First-principles data

At the r2SCAN+rVV10 level, a film of fluorite CaF₂(111) on phosphorene (remark: an idealized interface; this method failed its lab check) shows an inverse interface capacitance 1/Ci (ions frozen) of 7.2 m²/F and an added EOT (electronic response only) of 2.5 Å.
At the r2SCAN and r2SCAN+rVV10 level, tetragonal ordered AlSb₀.₅P₀.₅ [I4̄2d] (remark: signs depend on the cell's orientation) shows an electronic part of the linear electro-optic coefficient r41 of 1.41 pm/V and an electronic part of the linear electro-optic coefficient r63 of 1.41 pm/V.
According to HSE06 with spin–orbit coupling, hexagonal CaGaSn [P6₃/mmc] has an intrinsic S at T = 300 K (DOS scattering model) of 18 uV/K, an intrinsic S at T = 600 K (DOS scattering model) of 23 uV/K and an intrinsic S at T = 900 K (DOS scattering model) of 24 uV/K.
At the r2SCAN with spin–orbit coupling level, trigonal Bi₄GeSe₇ [P3̄m1] (remark: The undoped crystal's own electrons and holes change the coefficient by 10 μV/K or more up to 10¹⁸ per cm³ at 300 K, up to 10¹⁹ at 600 K and up to 10²⁰ at 900 K, and the second set's often at heavier doping and lower temperature too. Those values, of which some even have their sign reversed, hang on the gap, and on giving electrons and holes the same relaxation time. r2SCAN usually makes a gap too narrow. HSE06 gives these bands a gap of 0.23 eV) shows an undoped conductivity σ along lattice vector a divided by scattering time τ at 300 K of 0.069 ×10¹⁸ per Ω m s, an undoped conductivity σ along lattice vector a divided by scattering time τ at 600 K of 0.78 ×10¹⁸ per Ω m s, an undoped conductivity σ along lattice vector a divided by scattering time τ at 900 K of 2.4 ×10¹⁸ per Ω m s, an intrinsic electrical conductivity in the c direction divided by the relaxation time at 300 K of 0.015 ×10¹⁸ per Ω m s, an intrinsic electrical conductivity in the c direction divided by the relaxation time at 600 K of 0.14 ×10¹⁸ per Ω m s and an intrinsic electrical conductivity in the c direction divided by the relaxation time at 900 K of 0.37 ×10¹⁸ per Ω m s.
At the r2SCAN with spin–orbit coupling level, negative charge carriers (e⁻) in rhombohedral Cu₃NbSeS₃ [R3m] shows a peak τ-scaled power factor σS²/τ at 300 K of 14 ×10¹⁰ W/(m K² s), a peak τ-scaled power factor σS²/τ at 600 K of 33 ×10¹⁰ W/(m K² s) and a peak τ-scaled power factor σS²/τ at 900 K of 42 ×10¹⁰ W/(m K² s).
At the r²SCAN level, tetragonal Nb₄N₅ [I4/m] shows a ΔEf of -1.28 eV per atom.
At the rev-vdW-DF2 level, triclinic Li₂Ga₂SeSTe₂ [P1] shows an electron effective mass of 0.22 m_0.
At the r²SCAN level, monoclinic Sr₂EuRuO₆ [P2₁/c] (temp. 600 K) shows a lattice thermal conductivity (κl) along [100] of 1.6 W/mK, a phonon thermal conductivity along b of 1.7 W/mK and a c-axis lattice thermal conductivity of 1.8 W/mK.
According to r²SCAN, WMnRhIr [Pmmm] has an unscreened Drude plasma frequency ħω_p of 5.56 eV, a smallest eigenvalue of the unscreened plasma frequency tensor of 5.37 eV, a solar-weighted absorptance of an optically thick sample of 38 %, a daylight transmission at 10 nm thickness of 9 %, an energy width ΔE of the hyperbolic window of 0.00 eV and a mean ε2 over 800–2500 nm (interband only, no Drude term) of 32.
According to PBEsol+U, BaHfV2O8 [P-3m1] has an average volume per atom of 16.4 A^3/atom.
At the r²SCAN level, La3Cu2 [R-3] shows an average volume per atom of 27.4 A^3/atom.
According to HSE06, orthorhombic Sr₃InBi₃ [Pnma] has a calculated band gap of 0.12 eV.